CrPd12Sb3 (space group P4/mmm)
functional: r²SCAN
energy above hull: 38 meV/atom
cohesive energy: 4.09 eV/atom
states at Fermi level: 0.30 per eV per atom
unenhanced Sommerfeld coefficient: 11.2 mJ/(mol K²)
density: 11.05 g/cm³
formation energy with spin-orbit coupling: -0.316 eV/atom

Fe6CoPt5 (space group Immm)
functional: r²SCAN
energy above hull: 41 meV/atom
cohesive energy: 5.37 eV/atom
states at Fermi level: 0.72 per eV per atom
unenhanced Sommerfeld coefficient: 20.3 mJ/(mol K²)
density: 13.97 g/cm³
formation energy with spin-orbit coupling: -0.268 eV/atom